{"compound": "Sc3Ru2Si", "space_group": "P4/mmm", "method": "PET-OMat-S (machine-learned potential)", "shear modulus (Hill average) [GPa]": 58.96, "Young's modulus (Hill average) [GPa]": 152.8, "elastic constant C11 [GPa]": 200.4, "elastic constant C12 [GPa]": 92.75, "elastic constant C13 [GPa]": 84.22, "elastic constant C33 [GPa]": 199.9}
{"compound": "CdZn2(CN2)3", "space_group": "F222", "method": "HSE", "computed least direct gap [eV]": 4.78}
{"compound": "double perovskite Ba2LuRuO6", "method": "r²SCAN", "bulk modulus [GPa]": 154}
{"compound": "Cu2MgTiS4", "space_group": "I-42m", "system": "F_S center", "method": "r2SCAN with HSE06 band edges", "remark": "further charges may be stable", "transition level above valence band (+1/0) [eV]": 1.57, "transition level below conduction band (+1/0) [eV]": 0.38}
{"compound": "ZrPdZn2", "space_group": "P21/m", "method": "r²SCAN", "quadrupole coupling size (Pd) [MHz]": 101, "highest NQR line (Pd) [MHz]": 28.2, "field gradient Vzz (Zn) [×10²¹ V/m²]": 2.44, "field gradient's asymmetry (Zn)": 0.57, "quadrupole coupling size (Zn) [MHz]": 7.19, "highest NQR line (Zn) [MHz]": 2.04}
{"compound": "Li5VO4", "space_group": "P-1", "method": "r²SCAN", "mean spins with what they induce (V) [μB]": 1.94}
{"compound": "Cs3Ag2SrBr9", "space_group": "P-3m1", "method": "r2SCAN+rVV10", "colour CIELAB (L*)": 36, "colour CIELAB (a*)": 37, "colour CIELAB (b*)": 23, "colour CIELAB (C*)": 44}
{"compound": "Ge2Sb2Te5(0001) on a CaF2(111) substrate", "method": "r2SCAN+rVV10", "work of separation [J/m²]": 0.209, "shortest distance across [Å]": 3.19, "interface dipole [eV]": 0.222}
{"compound": "LaSc2Ga3", "space_group": "P4/mmm", "method": "r²SCAN", "elastic constant (C11) [GPa]": 93.1, "elastic constant (C12) [GPa]": 64.9, "elastic constant (C13) [GPa]": 58.0, "elastic constant (C33) [GPa]": 111, "elastic constant (C44) [GPa]": 61.4, "elastic constant (C66) [GPa]": 64.5}
{"compound": "NbSnS2Se2", "space_group": "P-3m1", "system": "-1.2% biaxial strain in the (0001) plane", "method": "rVV10", "remark": "without LO-TO splitting", "top optical phonon [cm⁻¹]": 344}
{"compound": "BaAu2InSn(100) surface", "space_group": "I-4m2", "system": "6.9 Å film", "method": "r²SCAN", "work function [eV]": 3.59}
{"compound": "Ba2ZrSe2S2", "space_group": "I4/mmm", "system": "negative charge carriers (e⁻)", "method": "r2SCAN+SOC", "remark": "The undoped crystal's own electrons and holes change the coefficient by 10 μV/K or more up to 10¹⁸ per cm³ at 600 K and up to 10¹⁹ at 900 K, and the second set's often at heavier doping and lower temperature too. Those values hang on the gap, and on giving electrons and holes the same relaxation time. r2SCAN usually makes a gap too narrow. HSE06 gives these bands a gap of 1.03 eV", "highest power factor over relaxation time (300 K) [×10¹⁰ W/(m K² s)]": 7.0, "highest power factor over relaxation time (600 K) [×10¹⁰ W/(m K² s)]": 13, "highest power factor over relaxation time (900 K) [×10¹⁰ W/(m K² s)]": 19}